First-principles data

When the 237Np Mössbauer spectrum of Np2AsON in P3m1 is calculated with r²SCAN, the mean isomer shift against NpAl2 is -5 mm/s.